PuGa (space group Immm); r2SCAN; number of 4p electrons per gallium atom in filled states: 1.8; band center ε_4p − E_F of occupied Ga states: -2.09 eV
tetragonal Al2Pd2Ce (space group P4/nmm, No. 129); r2SCAN; number of 5d electrons per cerium atom in filled states: 2.1; band center ε_5d − E_F of occupied Ce states: -2.30 eV; number of 4f electrons per cerium atom in filled states: 1.1; band center ε_4f − E_F of occupied Ce states: -0.39 eV; number of 4d electrons per palladium atom in filled states: 9.3; band center ε_4d − E_F of occupied Pd states: -3.69 eV
orthorhombic IrLa2Ge3 (space group Fmmm, No. 69); r2SCAN; number of 4s electrons per germanium atom in filled states: 1.3; band center ε_4s − E_F of occupied Ge states: -8.95 eV; number of 4p electrons per germanium atom in filled states: 2.8; band center ε_4p − E_F of occupied Ge states: -3.05 eV
tetragonal Ni12MnSb3 (space group P4/mmm, No. 123); r2SCAN; number of 5p electrons per antimony atom in filled states: 3.6; band center ε_5p − E_F of occupied Sb states: -5.51 eV
trigonal Ce2O2S (space group P-3m1, No. 164); r2SCAN; number of 5d electrons per cerium atom in filled states: 1.3; centre of gravity of the occupied Ce 5d states with respect to the top of the valence band: -5.00 eV; number of 4f electrons per cerium atom in filled states: 1.2; centre of gravity of the occupied Ce 4f states with respect to the top of the valence band: -0.71 eV; number of 2p electrons per oxygen atom in filled states: 4.7; centre of gravity of the occupied O 2p states with respect to the top of the valence band: -4.89 eV
monoclinic Nb2ZrTe6 (space group C2/m, No. 12); r2SCAN+rVV10; number of 4d electrons per zirconium atom in filled states: 3.1; band center ε_4d − E_F of occupied Zr states: -2.40 eV; number of 4d electrons per niobium atom in filled states: 4.2; band center ε_4d − E_F of occupied Nb states: -2.47 eV; number of 5s electrons per tellurium atom in filled states: 1.8; band center ε_5s − E_F of occupied Te states: -11.23 eV
tetragonal Mo5GeB2 (space group I4/mcm, No. 140); r2SCAN; number of 2p electrons per boron atom in filled states: 2.4; band center ε_2p − E_F of occupied B states: -4.43 eV
tetragonal Al2PdIrNi2Ti2 (space group P-4m2, No. 115); r2SCAN; number of 3d electrons per titanium atom in filled states: 2.9; band center ε_3d − E_F of occupied Ti states: -2.80 eV; number of 3d electrons per nickel atom in filled states: 8.9; band center ε_3d − E_F of occupied Ni states: -2.41 eV; number of 5d electrons per iridium atom in filled states: 8.0; band center ε_5d − E_F of occupied Ir states: -3.89 eV
triclinic Th2Rb7P6Se21 (space group P-1, No. 2); r2SCAN+rVV10; number of 4p electrons per rubidium atom in filled states: 6.0; centre of gravity of the occupied Rb 4p states with respect to the top of the valence band: -10.46 eV; number of 6d electrons per thorium atom in filled states: 2.3; number of 5f electrons per thorium atom in filled states: 0.6; centre of gravity of the occupied Th 5f states with respect to the top of the valence band: -1.42 eV; number of 3p electrons per phosphorus atom in filled states: 3.0
orthorhombic AgPd5Mn4 (space group Pmmm, No. 47); r2SCAN; number of 3d electrons per manganese atom in filled states: 5.4; band center ε_3d − E_F of occupied Mn states: -3.41 eV; number of 4d electrons per palladium atom in filled states: 9.4; band center ε_4d − E_F of occupied Pd states: -3.13 eV; number of 4d electrons per silver atom in filled states: 9.8; band center ε_4d − E_F of occupied Ag states: -4.45 eV
orthorhombic AlIrSc (space group Pnma, No. 62); r2SCAN; number of 3d electrons per scandium atom in filled states: 1.8; band center ε_3d − E_F of occupied Sc states: -2.15 eV; number of 5d electrons per iridium atom in filled states: 8.2; band center ε_5d − E_F of occupied Ir states: -2.91 eV; number of 3p electrons per aluminum atom in filled states: 2.3; band center ε_3p − E_F of occupied Al states: -3.07 eV
Ba5In2As (space group I4/mcm); r2SCAN; number of 5p electrons per barium atom in filled states: 6.0; band center ε_5p − E_F of occupied Ba states: -14.35 eV; number of 5s electrons per indium atom in filled states: 1.5; band center ε_5s − E_F of occupied In states: -4.98 eV; number of 5p electrons per indium atom in filled states: 3.2; band center ε_5p − E_F of occupied In states: -0.91 eV